Ag1 Mo6 Te6 [C2/m] | r²SCAN+D4 | total magnetization per formula unit: 0.00 μB
Pr2 Sb4 Tl1 [P-4m2] | r²SCAN+rVV10 (remark: 4f moments left out) | total magnetization per formula unit: 0.00 μB
L12 TiZn3 [Pm-3m] | r2SCAN | total magnetization per formula unit: 0.00 μB
CaLa2Sb2 [P4/mbm] | r2SCAN | total magnetization per formula unit: 0.00 μB
SiBAsO6 [C2] | r2SCAN | total magnetization per formula unit: 0.00 μB
Na3Li3Zn2NiO6 [P31m] | LDA+U (remark: another spin order may be lower) | total magnetization per formula unit: 2.00 μB
BaCl2 [P42/mnm] | r²SCAN+rVV10 | total magnetization per formula unit: 0.00 μB
Ag5 Cl12 La2 [P-1] | r²SCAN+rVV10 | total magnetization per formula unit: 0.00 μB
Cs1 Fe2 O4 Rb1 [P21] | r²SCAN+U | total magnetization per formula unit: 0.00 μB
Fe1 I1 O6 Rb2 [Fm-3m] | r²SCAN+rVV10 | total magnetization per formula unit: 0.00 μB
calcium metavanadate (CaV2O6) [C2/c] | r²SCAN+U | total magnetization per formula unit: 0.00 μB
Mg2 Ni1 Si1 [P63/mmc] | r2SCAN | total magnetization per formula unit: 0.00 μB
As1 Te3 Y4 [Cmmm] | r²SCAN+rVV10 | total magnetization per formula unit: 0.00 μB
Cs1 F6 Mo1 Pd1 [Imma] | r²SCAN+U | total magnetization per formula unit: 1.00 μB
Co1 Fe1 Ir2 Ti4 [R-3m] | PBEsol (remark: another spin order may be lower) | total magnetization per formula unit: 2.27 μB
NaLi2VSi4O12 [P-1] | r2SCAN | total magnetization per formula unit: 0.00 μB